First-principles data

Calculations on RhSbSe₄ [C2/m, #12] with r²SCAN+rVV10 yield an E_f of -0.41 eV per atom.

With PBEsol, we obtain for Mo₂NiRh [Pmmm, #47] an E_f of -0.10 eV per atom.